{"formula": "L10 CuAu", "xc": "LDA", "unit cell volume (2 atoms) [Å³]": 27.74}
{"formula": "monoclinic Al7ScN8", "sg": "Cm", "xc": "r2SCAN", "unit cell volume [Å³]": 347.8, "number of atoms in the cell": 32}